GdSn6V6 [P6/mmm] | r²SCAN | unsigned quadrupole coupling constant (QCC) of V 4.85 MHz | highest nuclear quadrupole resonance frequency of vanadium 0.988 MHz
Cu2NiZn [C2/m] | r²SCAN | unsigned quadrupole coupling constant (QCC) of Cu 2.25 MHz | highest nuclear quadrupole resonance frequency of copper 1.14 MHz | Zn-site Vzz -3.09 ×10²¹ V/m² | electric field gradient asymmetry η at the zinc nucleus 0.28 | unsigned quadrupole coupling constant (QCC) of Zn 9.13 MHz | highest nuclear quadrupole resonance frequency of zinc 2.70 MHz
Sr2ZnHfS5 [Cmc21] | r²SCAN | unsigned quadrupole coupling constant (QCC) of Hf 1183 MHz | highest nuclear quadrupole resonance frequency of hafnium 247 MHz
Bi2LaMg [P4/mmm] | r2SCAN+rVV10 | unsigned quadrupole coupling constant (QCC) of Mg 2.34 MHz | highest nuclear quadrupole resonance frequency of magnesium 0.703 MHz | Bi-site Vzz 67.9 ×10²¹ V/m² | electric field gradient asymmetry η at the bismuth nucleus 0.17 | unsigned quadrupole coupling constant (QCC) of Bi 693 MHz | highest nuclear quadrupole resonance frequency of bismuth 115 MHz
AuNbTa [P21/m] | r²SCAN | unsigned quadrupole coupling constant (QCC) of Nb 30.9 MHz | highest nuclear quadrupole resonance frequency of niobium 5.14 MHz
As2BiLa6S3 [C2/m] | r2SCAN+rVV10 | unsigned quadrupole coupling constant (QCC) of As 10.1 MHz | highest nuclear quadrupole resonance frequency of arsenic 5.08 MHz
Cu2EuS4Si [I-42m] | r²SCAN | unsigned quadrupole coupling constant (QCC) of S 14.6 MHz | highest nuclear quadrupole resonance frequency of sulfur 8.10 MHz
C8H8ClNO [Cc] | r2SCAN+rVV10 | unsigned quadrupole coupling constant (QCC) of N 3.15 MHz | highest nuclear quadrupole resonance frequency of nitrogen 2.78 MHz | Cl-site Vzz 36.4 ×10²¹ V/m² | electric field gradient asymmetry η at the chlorine nucleus 0.02 | unsigned quadrupole coupling constant (QCC) of Cl 71.9 MHz | highest nuclear quadrupole resonance frequency of chlorine 36.0 MHz